Computed values

r²SCAN run on BeF4Sr (I41/a, tetragonal), (001) surface plane finished: γ_surf = 0.5 J m⁻²
r2SCAN+rVV10 run on CrH2O4V (P21/c, monoclinic), (11-1) surface plane finished: γ_surf = 1.4 J m⁻²
r2SCAN+rVV10 run on Hg2La (P6/mmm, hexagonal), (10-11) surface plane finished: γ_surf = 0.9 J m⁻²
r²SCAN run on HP2-S2Si, (10-1) surface plane, Si termination above 4 S finished: γ_surf = 0.5 J m⁻²
r²SCAN run on CoGeNiSbZr2 (I212121, orthorhombic), (011) surface plane, nonmagnetic calculation finished: γ_surf = 2.0 J m⁻²
r2SCAN+rVV10 run on In4S2Se3 (C2/m, monoclinic), (201) surface plane finished: γ_surf = 0.4 J m⁻²
r²SCAN run on NdP2Ru2 (I4/mmm, tetragonal), (001) surface plane, half a layer of Nd termination above P finished: γ_surf = 1.1 J m⁻²
r2SCAN+U run on Bi2HfMnO6 (R3, rhombohedral), (01-12) surface plane finished: γ_surf = 0.7 J m⁻²
r²SCAN run on O16Te7Zn2 (C2, monoclinic), (10-1) surface plane finished: γ_surf = 0.3 J m⁻²
r²SCAN run on AgAsCdS3 (P4322, tetragonal), (100) surface plane finished: γ_surf = 0.3 J m⁻²
MS-B86bl run on Mg6Rh2Pd (P-3m1), (0001) surface, 16.9 Å film (remark: doubtful: it includes the strain energy of another functional's geometry) finished: γ_surf = 1.1 J m⁻²
r²SCAN run on MnU (Fd-3m, cubic), (111) surface plane finished: γ_surf = 2.3 J m⁻²
r2SCAN+rVV10 run on Co3MnSc2 (P63/mmc, hexagonal), (10-12) surface plane finished: γ_surf = 2.2 J m⁻²
WC run on CuGaSr2 (R3m, rhombohedral), (11-20) surface plane, slab thickness = 8.7 Å (remark: doubtful: it includes the strain energy of another functional's geometry) finished: γ_surf = 0.8 J m⁻²
BEEF-vdW run on BaGa4Ir2Pd (R-3m, rhombohedral), (11-20) surface plane, slab thickness = 4.3 Å (remark: doubtful: it includes the strain energy of another functional's geometry) finished: γ_surf = 0.9 J m⁻²
r²SCAN run on ordered IrGa0.75Al0.25 (P4/mmm, tetragonal), (110) surface plane finished: γ_surf = 1.4 J m⁻²